Simulation summary

| formula | symmetry | experiment | theory | result |
|---|---|---|---|---|
| Sc₄OsCd₃ | P4/mmm | - | r2SCAN | energy above hull (E_hull) 8 meV per atom; cohesive energy 3.83 eV per atom; N(EF) 0.69 per eV per atom; γ_band 13.04 mJ/(mol K²); mass density 7.18 g/cm^3; SOC-corrected formation energy -0.395 eV per atom |
| Ba₄AgAuO | Cmcm | - | r2SCAN | energy above hull (E_hull) 51 meV per atom; cohesive energy 3.52 eV per atom; N(EF) 0.64 per eV per atom; γ_band 10.57 mJ/(mol K²); mass density 5.91 g/cm^3; SOC-corrected formation energy -1.055 eV per atom |
| Mn₂FeGe₃ | Cmmm | - | r2SCAN | energy above hull (E_hull) 54 meV per atom; cohesive energy 3.87 eV per atom; N(EF) 0.38 per eV per atom; γ_band 5.34 mJ/(mol K²); mass density 7.15 g/cm^3 |
| MoFe2GaN | P4/mmm | - | r2SCAN | energy above hull (E_hull) 144 meV per atom; cohesive energy 4.69 eV per atom; N(EF) 0.44 per eV per atom; γ_band 5.20 mJ/(mol K²); mass density 8.16 g/cm^3 |
| Sc2Mg5Zn | Amm2 | - | r2SCAN | energy above hull (E_hull) 54 meV per atom; cohesive energy 2.32 eV per atom; N(EF) 0.73 per eV per atom; γ_band 13.76 mJ/(mol K²); mass density 2.69 g/cm^3 |
| Mg₃Ga | I4/mmm | - | r2SCAN | energy above hull (E_hull) 62 meV per atom; cohesive energy 2.05 eV per atom; N(EF) 0.37 per eV per atom; γ_band 3.48 mJ/(mol K²); mass density 2.92 g/cm^3 |
| BaVN3 | P21/m | - | r2SCAN | energy above hull (E_hull) 28 meV per atom; cohesive energy 5.24 eV per atom; N(EF) 0.04 per eV per atom; γ_band 0.50 mJ/(mol K²); mass density 5.04 g/cm^3 |
| Nb₂PdAu | P4/mmm | - | r2SCAN | energy above hull (E_hull) 41 meV per atom; cohesive energy 5.34 eV per atom; N(EF) 0.63 per eV per atom; γ_band 6.00 mJ/(mol K²); mass density 12.19 g/cm^3; SOC-corrected formation energy -0.268 eV per atom |
| Zr10Ga6C | P-31m | - | r2SCAN | energy above hull (E_hull) 2 meV per atom; cohesive energy 5.47 eV per atom; N(EF) 0.75 per eV per atom; γ_band 29.9 mJ/(mol K²); mass density 6.82 g/cm^3 |
| ZrBeSi | P6₃/mmc | density = 4.95 g/cm³ (filled NiAs type, X-ray diffraction) | r2SCAN | energy above hull (E_hull) 0.0 meV per atom; cohesive energy 5.50 eV per atom; N(EF) 0.14 per eV per atom; γ_band 0.96 mJ/(mol K²); mass density 4.89 g/cm^3 |
| NbCo₂B₂ | Cmc2₁ | - | r2SCAN | energy above hull (E_hull) 53 meV per atom; cohesive energy 6.10 eV per atom; N(EF) 0.67 per eV per atom; γ_band 7.90 mJ/(mol K²); mass density 8.01 g/cm^3 |
| AgAu₁₂Al₆ | R3̄ | - | r2SCAN | energy above hull (E_hull) 81 meV per atom; cohesive energy 3.68 eV per atom; N(EF) 0.27 per eV per atom; γ_band 12.0 mJ/(mol K²); mass density 13.31 g/cm^3; SOC-corrected formation energy -0.246 eV per atom |
| LaMnRhP2 | I-4m2 | - | r2SCAN | energy above hull (E_hull) 70 meV per atom; cohesive energy 4.99 eV per atom; N(EF) 0.55 per eV per atom; γ_band 6.50 mJ/(mol K²); mass density 6.67 g/cm^3 |
| Mo₆FeRh₃N₂ | P2₁ | - | r2SCAN | energy above hull (E_hull) 12 meV per atom; cohesive energy 5.64 eV per atom; N(EF) 0.75 per eV per atom; γ_band 21.2 mJ/(mol K²); mass density 10.35 g/cm^3 |
| Sr₃InGe₃ | C2/m | - | r2SCAN | energy above hull (E_hull) 40 meV per atom; cohesive energy 3.40 eV per atom; N(EF) 0.18 per eV per atom; γ_band 2.94 mJ/(mol K²); mass density 5.01 g/cm^3 |
| PdPt9Al2 | P4/mmm | - | r2SCAN | energy above hull (E_hull) 15 meV per atom; cohesive energy 5.69 eV per atom; N(EF) 0.85 per eV per atom; γ_band 24.1 mJ/(mol K²); mass density 17.82 g/cm^3; SOC-corrected formation energy -0.468 eV per atom |
| La2ScHfPt2 | Ibam | - | r2SCAN | energy above hull (E_hull) 0.0 meV per atom; cohesive energy 5.90 eV per atom; N(EF) 0.95 per eV per atom; γ_band 13.44 mJ/(mol K²); mass density 9.80 g/cm^3; SOC-corrected formation energy -0.963 eV per atom |
| Y6MgNi2 | Immm | - | r2SCAN | energy above hull (E_hull) 15 meV per atom; cohesive energy 4.16 eV per atom; N(EF) 1.07 per eV per atom; γ_band 22.68 mJ/(mol K²); mass density 4.81 g/cm^3 |
| Hf5ZrIn6 | Immm | - | r2SCAN | energy above hull (E_hull) 0.0 meV per atom; cohesive energy 4.61 eV per atom; N(EF) 0.58 per eV per atom; γ_band 16.6 mJ/(mol K²); mass density 10.8 g/cm^3; SOC-corrected formation energy -0.290 eV per atom |
| Mg₅Pd₂ | Ibam | - | r2SCAN | energy above hull (E_hull) 30 meV per atom; cohesive energy 2.83 eV per atom; N(EF) 0.34 per eV per atom; γ_band 5.53 mJ/(mol K²); mass density 4.27 g/cm^3 |
| InSb₂Te | P4/mmm | - | r2SCAN+rVV10 | energy above hull (E_hull) 74 meV per atom; cohesive energy 2.83 eV per atom; N(EF) 0.48 per eV per atom; γ_band 4.56 mJ/(mol K²); mass density 6.91 g/cm^3; SOC-corrected formation energy -0.141 eV per atom |
| BaGa₂ | Imma | - | r2SCAN | energy above hull (E_hull) 36 meV per atom; cohesive energy 3.11 eV per atom; N(EF) 0.15 per eV per atom; γ_band 1.05 mJ/(mol K²); mass density 5.93 g/cm^3 |
| CaPtP₂ | P2/m | - | r2SCAN | energy above hull (E_hull) 84 meV per atom; cohesive energy 4.65 eV per atom; N(EF) 0.08 per eV per atom; γ_band 0.76 mJ/(mol K²); mass density 6.17 g/cm^3; SOC-corrected formation energy -1.005 eV per atom |
| AgSbSe₃ | C2/m | - | r2SCAN+rVV10 | energy above hull (E_hull) 59 meV per atom; cohesive energy 2.95 eV per atom; N(EF) 0.57 per eV per atom; γ_band 6.70 mJ/(mol K²); mass density 5.80 g/cm^3; SOC-corrected formation energy -0.129 eV per atom |